Calculated properties

According to HISS, Rb2LaSbSe4 (Cm) has a band gap calculated with HISS of 1.19 eV and a calculated difference between the lowest direct and fundamental band gaps (E_dir − Eg) in HISS of 0.89 eV.
At the HISS level, Te6O11Cl2 (P21) shows a band gap calculated with HISS of 4.70 eV and a calculated difference between the lowest direct and fundamental band gaps (E_dir − Eg) in HISS of 0.04 eV.
At the HISS level, Zn₂GeSe₄ (I4̄) shows a band gap calculated with HISS of 2.44 eV and a calculated difference between the lowest direct and fundamental band gaps (E_dir − Eg) in HISS of 0.00 eV.
According to HISS, Zr₃Pt₄Sb₄ (I4̄2m) has a band gap calculated with HISS of 1.58 eV and a calculated difference between the lowest direct and fundamental band gaps (E_dir − Eg) in HISS of 0.42 eV.